Calculated properties

According to RPA+ on HSE06's orbitals, migration of the Na interstitial in LaAlO3 (rhombohedral, singly positive) (remark: this method missed its lab check) has a migration barrier (in all three dimensions) of 1.21 eV.